First-principles data

[r²SCAN] K2TiSi3O9·H2O [P2_12_12_1, no. 19]: electron density of states mass = 15 m_e, effective density of conduction states at 300 K = 1.5e+21 per cm³, distance to the next conduction band = 0.00 eV, hole mass = 16 m_e, hole density of states mass = 12 m_e, effective density of valence states at 300 K = 1.1e+21 per cm³
[r²SCAN] MnFe2 [Cmcm, no. 63]: field gradient Vzz (Mn) = -0.59 ×10²¹ V/m², field gradient's asymmetry (Mn) = 0.57, quadrupole coupling size (Mn) = 4.69 MHz, highest NQR line (Mn) = 1.33 MHz
[r2SCAN+U] CoAuO2 [R-3m, no. 166]: elastic constant (C11) = 336 GPa, elastic constant (C12) = 118 GPa, elastic constant (C13) = 139 GPa, elastic constant (C33) = 486 GPa, elastic constant (C44) = 39.1 GPa, elastic constant (C14) = -2.3 GPa
[r2SCAN with HSE06 band edges] luzonite-type In0.25Ga0.75P, C-on-P substitution (C_P), in the growth limit that most favours this defect: formation energy with Fermi level at valence band top (charge 0) = 2.67 eV, formation energy with Fermi level at valence band top (charge -1) = 2.73 eV
[HSE] NaDy2NbO6 [P2_1/c, no. 14] (remark: 4f levels left out): computed least direct gap = 5.34 eV
[r²SCAN] SrHoNiH5 [P21/m] (remark: 4f moments left out): magnetic moment = 0.0 μB/atom
[HSEsol] BaSrAlTaO6 [F-43m, no. 216]: magnetic moment = 0.0 μB/atom
[r²SCAN] Cu2Au [I4/mmm]: unscreened plasma energy of free electrons = 8.43 eV, least unscreened plasma energy over polarisations = 8.25 eV, plasmonic quality −ε1/ε2 at 633 nm = 1.5, sunlight absorbed by an opaque piece = 20 %, daylight through a 10 nm film = 41 %, width of hyperbolic range = 0.00 eV